Computed values

Q: What does r2SCAN give for Zn$_{2}$HgCd$_{2}$S$_{5}$ (R3m, No. 160)?
A: The unit cell volume (hexagonal axes) is 692.7 Å³ and the number of formula units Z is 3.

Q: What does r2SCAN give for AgScS2 (P-3m1)?
A: The unit cell volume (4 atoms) is 77.04 Å³.

Q: What does LDA give for NiAs-type AlP (P6$_{3}$/mmc, No. 194)?
A: The unit cell volume (4 atoms) is 62.67 Å³.

Q: What does PET-OMat-S+D3(BJ) (machine-learned potential) give for InBr$_{3}$ (C2/m, No. 12)?
A: The unit cell volume (16 atoms) is 503.8 Å³.

Q: What does PBEsol+D3(BJ) give for ZnMgSe$_{2}$ (P$\bar{4}$m2, No. 115)?
A: The unit cell volume is 93.89 Å³ and the number of formula units Z is 1.

Q: What does PET-OMat (a learned potential that was trained on PBE), at its own relaxed structure and not DFT's give for Be2C (Fm-3m)?
A: The unit cell volume (Z = 4) is 81.36 Å³.

Q: What does r2SCAN give for RbCs$_{3}$S$_{2}$ (P$\bar{4}$m2, No. 115)?
A: The unit cell volume (6 atoms) is 263.0 Å³.

Q: What does PBEsol give for CuPt-ordered GaAlAs2 (R3m)?
A: The unit cell volume (hexagonal axes) is 276.0 Å³ and the number of formula units Z is 3.

Q: What does r2SCAN+D3(BJ)+SOC give for Nb$_{2}$TiCN$_{2}$ (I4/mmm, No. 139)?
A: The unit cell volume (Z = 2) is 126.0 Å³.

Task: estimate the PBE result for Sn$_{2}$Ag$_{2}$Ni$_{3}$Cu (Pmm2, No. 25).
Answer: unit cell volume 122.2 Å³ and number of atoms in the cell 8

Task: estimate the SevenNet-0 (machine-learned potential) result for InNiCoSb (Pmma, No. 51).
Answer: unit cell volume 138.7 Å³, number of atoms in the cell 8 and volume per atom 17.33 Å³

Q: What does r2SCAN give for Cu$_{2}$Y$_{2}$Sn$_{2}$As$_{3}$P (Cm, No. 8)?
A: The unit cell volume is 454.2 Å³ and the number of atoms in the cell is 20.

Q: What does SevenNet-l3i5 (machine-learned potential) give for TiSr$_{2}$O$_{3}$F$_{2}$ (P4/nmm, No. 129)?
A: The unit cell volume is 232.1 Å³, the number of atoms in the cell is 16 and the volume per atom is 14.51 Å³.

Task: estimate the r2SCAN+rVV10 result for HgCs$_{2}$S$_{2}$ (Pbam, No. 55).
Answer: unit cell volume 362.9 Å³ and number of formula units Z 2

Q: What does r2SCAN give for Zn3Ge (Immm)?
A: The unit cell volume is 129.7 Å³ and the number of atoms in the cell is 8.

Task: estimate the LDA result for Td-WTe$_{2}$.
Answer: unit cell volume (12 atoms) 295.9 Å³